{"formula": "SbSe2", "sg": "P-3m1, trigonal", "xc": "r2SCAN+rVV10", "daylight transmittance of a 10 nm film [%]": 49, "spectral extent of optical hyperbolicity [eV]": 0.14, "average interband contribution to Im(ε) in the 800–2500 nm range": 2.8}